- La2RhPt3Ga4 (P-4m2): r2SCAN volume of the unit cell (Z = 1) 192.7 Å³
- TiAu2 (I4/mmm): HSEsol volume of the unit cell 98.46 Å³, number of formula units Z 2
- Ag4In (R-3m, No. 166): MACE-MPA-0 (machine-learned potential) volume of the unit cell (hexagonal axes) 290.8 Å³, number of formula units Z 3
- GeSi8C (R3m, No. 160): r2SCAN volume of the unit cell (hexagonal axes) 551.6 Å³, number of formula units Z 3
- Gd2Pt2O7 pyrochlore: PBE+U volume of the unit cell 1115 Å³, number of formula units Z 8
- Ba2La4SO7 (R3m, No. 160): r2SCAN+SOC volume of the unit cell (hexagonal axes, Z = 3) 908.9 Å³
- CdHgSSe (R3m, No. 160): PET-OMat-S+D3(BJ) (machine-learned potential) volume of the unit cell (hexagonal axes) 327.5 Å³, number of formula units Z 3
- Y2AlN (C2/m, No. 12): PBEsol volume of the unit cell 156.7 Å³, number of formula units Z 2